DFT results

- Fe<sub>2</sub>YGe<sub>2</sub> (#139): r2SCAN+SOC net moment 4.5 μB/formula unit
- Mn6Te5S (R3): r²SCAN net moment 0.00 μB/formula unit
- NiCo<sub>3</sub>Ru<sub>3</sub> (#107): r²SCAN (remark: another spin order may be lower) net moment 8.53 μB/formula unit
- Fe<sub>2</sub>Ca<sub>4</sub>O<sub>7</sub> (#64): r²SCAN net moment 0.00 μB/formula unit
- L10 NiPt (P4/mmm): LDA (VWN) net moment 0.89 μB/formula unit
- CoNi<sub>3</sub>La<sub>8</sub>O<sub>16</sub> (#10): r2SCAN+U (remark: the magnetic order is undecided) net moment 1.00 μB/formula unit
- Tl2Pt3S4 (R-3m): r2SCAN+rVV10 net moment 0.00 μB/formula unit
- Sn<sub>3</sub>Na<sub>2</sub>B<sub>3</sub>N<sub>3</sub>Se<sub>4</sub> (#150): r2SCAN+rVV10 net moment 0.00 μB/formula unit
- BiHg<sub>6</sub>Pd<sub>2</sub>Pr (#139): r2SCAN+rVV10 (remark: 4f moments left out) net moment 0.00 μB/formula unit
- YCoO3 (Pnma): r²SCAN net moment 0.00 μB/formula unit
- FeV (#129): PBEsol (remark: other calculations of this phase find no net moment) net moment 1.41 μB/formula unit
- AgLiTe (#129): r2SCAN+rVV10 net moment 0.00 μB/formula unit
- EuOs4Sb12 (Im-3): PBE+U net moment 6.66 μB/formula unit
- PaAsSe (I4/mmm): r²SCAN net moment 0.00 μB/formula unit
- Pt<sub>6</sub>PdNi<sub>2</sub> (#12): r²SCAN net moment 0.00 μB/formula unit
- Ru<sub>4</sub>LaSrAs<sub>4</sub> (#12): PBEsol net moment 0.00 μB/formula unit